formula, symmetry, functional, result
CrMnO4, Cmmm, MACE-MPA-0 (machine-learned potential), cell volume V (Z = 2) 118.4 Å³
Mo7SeF48, Im-3m, HSE06+D3, cell volume V (112 atoms) 2038 Å³
SrMg4Au, Pmma, DFT-r2SCAN, cell volume V 305.0 Å³; number of atoms in the cell 12
InGa3B2P6, P-4m2, PET-OMAD-S (machine-learned potential), cell volume V 211.5 Å³; number of formula units Z 1
Y2BiNbO7, Imma, SevenNet-l3i5+D3(BJ) (machine-learned potential), cell volume V 617.2 Å³; number of atoms in the cell 44; volume per atom 14.03 Å³
YbCd6, I23, r²SCAN0, cell volume V (168 atoms) 3830 Å³
SnGe2SiO8, C2, DFT-PBE, cell volume V 385.4 Å³; number of atoms in the cell 24
ZrBr, R-3m, r²SCAN+D4, cell volume V (hexagonal axes) 306.4 Å³; number of atoms in the cell 12
Y4RuIn, F-43m, DFT-r2SCAN, cell volume V 2544 Å³; number of atoms in the cell 96
RuRh3Al4, Pmmm, DFT-HSE06, cell volume V (8 atoms) 104.4 Å³
BaSrAg2Sb2, P-3m1, DFT-PBEsol, cell volume V 173.0 Å³; number of atoms in the cell 6
MoIr2Ga, P4/mmm, DFT-PBEsol, cell volume V (Z = 1) 56.63 Å³